{"compound": "Y₂Cu₃GaAl₄", "space_group": "#115", "method": "DFT-r2SCAN", "absorptive part of the interband relative permittivity at 3 eV": 15, "absorptive part of the interband relative permittivity at 5 eV": 7.8}
{"compound": "Rh₂Sb on top of 3C-SiC(001)", "method": "DFT-r2SCAN", "energy per unit interface area [J/m²]": 0.99}
{"compound": "TiF4", "space_group": "P-1", "method": "r2SCAN+rVV10", "band-gap shift per unit pressure [meV/GPa]": -23.9, "calculated derivative of the band gap with respect to ln V [eV]": 0.43, "calculated change in the smallest direct energy gap per unit volumetric strain [eV]": 0.56, "inverse volume compressibility [GPa]": 17.9}
{"compound": "Zr₂Sn₂S₇Se", "space_group": "#8", "method": "MACE-MPA-0 (machine-learned potential)", "remark": "without LO-TO splitting", "highest phonon wavenumber at q = 0 (without LO–TO splitting) [1/cm]": 307}
{"compound": "MgRh3Ga2", "space_group": "P4/mmm", "method": "DFT-r2SCAN", "absorptive part of the interband relative permittivity at 3 eV": 12, "absorptive part of the interband relative permittivity at 5 eV": 5.1}
{"compound": "CoPdNi₂", "space_group": "#119", "method": "DFT-PBEsol", "formation energy per atom [eV/atom]": 0.05}
{"compound": "Li₂BaSn₂Te₄", "space_group": "#166", "method": "r2SCAN+rVV10", "formation energy per atom [eV/atom]": -0.92}
{"compound": "ZrVAg", "space_group": "P4/nmm", "system": "(101) surface, 11.8 Å film", "method": "r2SCAN+SOC", "workfunction [eV]": 3.92}
{"compound": "Sr₃P₂", "space_group": "#122", "method": "r2SCAN's bands fitted to HSE06's (with spin-orbit coupling)", "HSE06+SOC band gap of the bands used [eV]": 0.60}
{"compound": "mackinawite (FeS)", "space_group": "P4/nmm", "system": "at 300 K", "method": "r2SCAN+rVV10", "frequency ω at which the normalized cumulative κL reaches 50% [1/cm]": 60, "frequency ω at which the normalized cumulative κL reaches 90% [1/cm]": 131}
{"compound": "Mg3MnNi8", "space_group": "R3m", "method": "DFT-r2SCAN", "g(EF) [per eV per atom]": 0.74}
{"compound": "Ti₃GaAl₂", "system": "(100) film, about 8 Å thick ({112} on the underlying tetragonal axes), with Sn for the outermost Al", "method": "DFT-PBEsol", "calculated electronic band gap [eV]": 0.00}
{"compound": "LaI", "space_group": "P63/mmc", "method": "r2SCAN+rVV10", "frequency-pressure slope of the highest phonon mode [cm-1/GPa]": 6.3, "mode Grüneisen parameter of the highest-frequency phonon": 2.10, "minimum mode Grüneisen parameter for frequencies at or above 50 cm-1": 1.8, "K [GPa]": 47}
{"compound": "Nb", "space_group": "Im-3m", "system": "+3.6% shear strain between [110] and [001]", "method": "MS1", "electronic density of states near the Fermi level (within about 0.2 eV) [states/eV per atom]": 1.516, "Fermi-surface average of vF [10⁵ m/s]": 5.620}
{"compound": "CuAl on top of GaN(101̄0)", "method": "DFT-r2SCAN", "energy per unit interface area [J/m²]": -0.53}
{"compound": "ThMo₆Te₃Se₅", "space_group": "#146", "method": "r2SCAN+rVV10", "remark": "with spin-orbit coupling", "decomposition energy (negative if stable) [meV/atom]": 44}
{"compound": "MgMo2O7", "space_group": "P21", "method": "DFT-r2SCAN", "calculated electronic band gap [eV]": 4.21}
{"compound": "F4̄3m AlAs(100)/F4̄3m CdSe(110)", "method": "r2SCAN+rVV10", "work of separation (WoS) [J/m²]": 1.10, "shortest distance across the interface [Å]": 2.43, "interfacial dipole [eV]": 0.80}
{"compound": "ZnTe", "space_group": "#186", "system": "Zn_Te center, site 2b at 1/3 2/3 0.22, in the growth that favours it most", "method": "r2SCAN+rVV10 with HSE06 band edges", "E_f(q = -4, EF = E_VBM) [eV]": 11.32}
{"compound": "Sc₂RuNi", "space_group": "#225", "method": "rSCAN", "electronic density of states near the Fermi level (within about 0.2 eV) [states/eV per atom]": 0.413, "Fermi-surface average of vF [10⁵ m/s]": 4.480}
{"compound": "MnAu₂Zn₅", "space_group": "#139", "method": "DFT-r2SCAN", "Mn 3d projected DOS at the Fermi level (states/eV per Mn atom)": 0.75, "Au 5d projected DOS at the Fermi level (states/eV per Au atom)": 0.054, "Zn 3d projected DOS at the Fermi level (states/eV per Zn atom)": 0.007}
{"compound": "strontianite (SrCO3)", "space_group": "Pnma", "method": "SCAN", "formation energy per atom [eV/atom]": -2.49, "lab value": "formation enthalpy -1218.4 kJ/mol (298 K)"}
{"compound": "SiSSe", "space_group": "P21/c", "system": "sheet, 2 layers", "method": "PET-OMAD-S+D3(BJ) (machine-learned potential)", "cleavage energy Ecl [J/m²]": 0.39}
{"compound": "Sr₃Po₂Se", "space_group": "#164", "method": "r2SCAN+SOC", "VB spin splitting [meV]": 0.00, "valence-band spin-splitting coefficient α [eV Å]": 0.00, "spin-orbit-induced spin splitting in the conduction band [meV]": 0.00, "spin-splitting strength α in the conduction band [eV Å]": 0.00}
{"compound": "MgMnAlS₄", "space_group": "#74", "method": "DFT-r2SCAN", "remark": "without LO-TO splitting", "highest phonon wavenumber at q = 0 (without LO–TO splitting) [1/cm]": 398}
{"compound": "LuScNb₂O₈", "space_group": "#3", "method": "DFT-r2SCAN", "effective mass of electrons [m0]": 2.08}
{"compound": "PtNiSi₂", "space_group": "#6", "system": "+0.8% biaxial strain in the (001) plane", "method": "SevenNet-l3i5 (machine-learned potential)", "E_strain [meV/atom]": 0.919, "average in-plane stress (σxx + σyy)/2 (tensile > 0) [GPa]": 1.353}
{"compound": "hcp Al", "space_group": "#194", "method": "DFT-r2SCAN", "vib. free energy (50 K) [meV/atom]": 41, "vib. free energy (100 K) [meV/atom]": 40, "vib. free energy (200 K) [meV/atom]": 27, "vib. free energy (298 K) [meV/atom]": 5, "vib. free energy (600 K) [meV/atom]": -104, "vib. free energy (1000 K) [meV/atom]": -308}
{"compound": "TaNi₂Al₂Ge", "space_group": "#139", "method": "HISS+SOC", "calculated electronic band gap [eV]": 0.00}
{"compound": "NaFe(SO₄)F·2H₂O", "space_group": "#11", "method": "r2SCAN+U", "remark": "without LO-TO splitting", "highest phonon wavenumber at q = 0 (without LO–TO splitting) [1/cm]": 3600}
{"compound": "C10H15NO2S", "space_group": "P21", "method": "r2SCAN+rVV10 shifted to the HSE06 gap", "direct optical absorption onset E_onset at 1 μm⁻¹ [eV]": 4.30, "calculated onset energy in excess of the band gap Eg [eV]": 0.01, "direct optical absorption onset E_onset at 10 μm⁻¹ [eV]": 4.69, "α_dir(589 nm) [per μm]": 0.00, "ideal solar cell efficiency for a 0.5 μm thick absorber with direct absorption only [%]": 0.0}
{"compound": "NbP₄O₁₂", "space_group": "#15", "method": "DFT-r2SCAN", "principal EFG component Vzz at the Nb site [×10²¹ V/m²]": 6.26, "quadrupole asymmetry parameter for niobium": 0.04, "magnitude of the Nb quadrupole coupling constant [MHz]": 48.4, "highest Nb NQR frequency [MHz]": 8.07}